Simulation summary

BaP3NO11 in P21/c | r²SCAN | field gradient Vzz (Ba) -6.32 ×10²¹ V/m² | field gradient's asymmetry (Ba) 0.53 | quadrupole coupling size (Ba) 36.1 MHz | highest NQR line (Ba) 18.9 MHz | field gradient Vzz (N) 1.29 ×10²¹ V/m² | field gradient's asymmetry (N) 0.34
CuAlAs4 in P41 | r²SCAN | magnetic moment 0.00 μB/atom
HfV2SiC4 in P3m1 | SevenNet-l3i5 (machine-learned potential) (remark: doubtful: it relaxed to a cell whose proportions differ from the given one's by over 8%) | lowest optical phonon at the zone centre (negative if imaginary) 78.42 cm⁻¹
ordered Ga0.75Al0.25N in Pm, N_Al, growth conditions giving the lowest defect formation energy | r2SCAN with HSE06 band edges | formation energy with Fermi level at valence band top (charge +2) 6.44 eV | formation energy with Fermi level at valence band top (charge +1) 7.07 eV | formation energy with Fermi level at valence band top (charge 0) 9.06 eV | formation energy with Fermi level at valence band top (charge -1) 11.21 eV | formation energy with Fermi level at valence band top (charge -2) 14.70 eV